With r2SCAN + spin-orbit coupling, we obtain for C6Ca (R-3m, #166) (remark: The undoped crystal's own electrons and holes change the coefficient by 10 μV/K or more up to 10²¹ per cm³ at 300 K, up to 10²¹ at 600 K and up to 10²¹ at 900 K, and the second set's often at heavier doping and lower temperature too. Those values, of which some even have their sign reversed, hang on the overlap, and on giving electrons and holes the same relaxation time. r2SCAN can close a real gap. HSE06 gives these bands no gap) an undoped a-axis Seebeck coefficient at 300 K of -2 uV/K, an undoped a-axis Seebeck coefficient at 600 K of -4 uV/K, an undoped a-axis Seebeck coefficient at 900 K of -6 uV/K, a thermopower S (undoped, c direction, 300 K) of 2 uV/K, a thermopower S (undoped, c direction, 600 K) of 2 uV/K and a thermopower S (undoped, c direction, 900 K) of 1 uV/K.
With HSE06 + spin-orbit coupling, we obtain for mobile holes (h⁺) in CuLaP2Zn (P3m1, #156) a 300 K Seebeck coefficient when doped to 1e+18 carriers per cubic centimeter of 429 uV/K, a 300 K Seebeck coefficient when doped to 1e+19 carriers per cubic centimeter of 238 uV/K, a 300 K Seebeck coefficient when doped to 1e+20 carriers per cubic centimeter of 100 uV/K and a 300 K Seebeck coefficient when doped to 1e+21 carriers per cubic centimeter of 39 uV/K.
Calculations on Cu5RhSc6 (Cmmm, #65) with r2SCAN yield an interband contribution to ε_2 at 3 eV of 8.2 and an interband contribution to ε_2 at 5 eV of 9.4.
Calculations on CoO6Ru2 (Cmmm, #65) with HSE06 yield a calculated smallest direct band-gap energy E_g,dir of 0.94 eV.
With HSE06, we obtain for YAg2Si2 (I4/mmm) a lowest q = 0 optical phonon frequency ν_opt (minus sign if imaginary) of 89.76 cm-1.
Calculations on AgAuK2Se2 (C2/m, #12) with HSE06 yield a cell volume per atom of 30.7 Å³/atom.
Calculations on EuSi (Cmcm, #63) with r2SCAN yield a g(E_F) of 0.82 per eV per atom.
With PBEsol, we obtain for P27PtZr26 (Fm-3m, #225) a shear elastic modulus of 78 GPa and an elastic modulus of 198 GPa.
With r2SCAN, we obtain for KLiPu2S4 (Cmcm, #63) a calculated smallest direct band-gap energy E_g,dir of 0.31 eV.
Calculations on Au3BaMg2 (Cmcm, #63) with r2SCAN yield an electric field gradient V_zz at Ba of 4.61 ×10²¹ V/m², a η of the EFG at Ba of 0.50, a magnitude of C_Q(Ba) of 26.3 MHz, a highest NQR transition frequency for Ba of 13.7 MHz, an electric field gradient V_zz at Mg of -0.80 ×10²¹ V/m² and a η of the EFG at Mg of 0.27.
With HSE06, we obtain for a (11-20) slab of BrEu2H3 (P-3m1, #164) (slab thickness = 7.9 Å) a largest local magnetic moment (spin contribution) of 6.729 μB.
Calculations on CuNiSn2Y (I-4m2, #119) with r2SCAN yield a real part of the dielectric function at 633 nm of 2.9 and an ε_2 at 633 nm of 13.
Calculations on Br4KOOs (C2/m, #12) with r2SCAN+rVV10 yield a ΔE_f of -0.92 eV per atom.
Calculations on Hg2Sr (Imma, #74) with r2SCAN yield a worst-axis resistivity scaling figure of merit ρ_0 × λ of 21.0 ×10⁻¹⁶ Ω m².
Calculations on Al substituting for Mg (Al_Mg) in Mg4N4Zr (P-1, #2) (Wyckoff 2i, x = 0.26, y = 0.74, z = 0.5, growth conditions giving the defect its lowest formation energy) with r2SCAN with HSE06 band edges yield a ΔE_f(q = +1) with the Fermi energy at the VBM of -1.58 eV and a ΔE_f(q = 0) with the Fermi energy at the VBM of 0.81 eV.
Calculations on FMnO4S (C2/c, #15) with r2SCAN+U yield an electron density-of-states effective mass of 1.6 m_0, an electron effective density of states (Nc) at 300 K of 5.3e+19 cm^-3, a ΔE to next CB (same spin) of 1.84 eV, an effective mass (holes) of 2.9 m_0, a hole DOS effective mass of 3.4 m_0 and an effective density of states in the valence band at 300 K of 1.6e+20 cm^-3.
With r2SCAN, we obtain for a (10-10) slab of FeGa3Ge2La3 (P-62m, #189) (slab thickness = 18.5 Å) a calculated bandgap energy of 0.00 eV.
With r2SCAN, we obtain for ClCsO3 (R3m, #160) a magnitude of C_Q(Cl) of 56.0 MHz, a highest NQR transition frequency for Cl of 28.0 MHz, an electric field gradient V_zz at O of 18.7 ×10²¹ V/m², a η of the EFG at O of 0.08, a magnitude of C_Q(O) of 11.6 MHz and a highest NQR transition frequency for O of 3.46 MHz.
Calculations on the (201) surface of NiBeP (Pnma) (slab: large) with learned potential, on a structure that it relaxed and DFT didn't yield an E_ads(C) from an ML potential on its own relaxed geometry without DFT relaxation of 3.51 eV, an E_ads(O) from an ML potential on its own relaxed geometry without DFT relaxation of -0.58 eV and a ΔΔE_ads(C − O) with both relaxation and energies from a machine-learning interatomic potential and no DFT relaxation of 4.094 eV.
With r2SCAN with HSE06 band edges, we obtain for Si on the N site (Si_N) in BaN2Si (Cmce, #64) (8f site at (0, 0.1, 0.42), most favorable growth conditions for the defect) (remark: further charges may be stable) a ΔE_f(q = +2) with the Fermi energy at the VBM of 2.97 eV, a ΔE_f(q = +1) with the Fermi energy at the VBM of 3.31 eV, a ΔE_f(q = 0) with the Fermi energy at the VBM of 4.30 eV and a ΔE_f(q = -1) with the Fermi energy at the VBM of 6.39 eV.
Calculations on AgF3 (Pnma, #62) with r2SCAN yield an electron density-of-states effective mass of 4.5 m_0, an electron effective density of states (Nc) at 300 K of 2.4e+20 cm^-3, a ΔE to next CB (same spin) of 0.00 eV, an effective mass (holes) of 0.60 m_0, a hole DOS effective mass of 3.5 m_0 and an effective density of states in the valence band at 300 K of 1.7e+20 cm^-3.
Calculations on Bi3Ca8Sb3 (C2, #5) with r2SCAN+rVV10 yield a maximum phonon frequency of 195 cm-1, a mean vibrational frequency of 119 cm-1, a θ_D (from mean phonon frequency) of 229 K, a largest gap in the vibrational density of states (VDOS) of 25 cm-1, an energy of zero-point lattice vibrations of 22.2 meV atom⁻¹ and a specific heat c_v at 298 K of 0.258 J g⁻¹ K⁻¹.
Calculations on NiRhSb6 (C2/m) with r2SCAN+rVV10 yield an average QTAIM atomic volume of Ni of 14.1 Å³, an average QTAIM atomic volume of Rh of 19.7 Å³ and an average QTAIM atomic volume of Sb of 26.8 Å³.
Calculations on AlAuV2 (P4/mmm, #123) with r2SCAN yield an absorption cross section per unit volume of a small sphere in water from 400 to 700 nm of 10 μm²/μm³ and an absorption cross section per unit volume of a small sphere in water from 700 to 1350 nm of 5.6 μm²/μm³.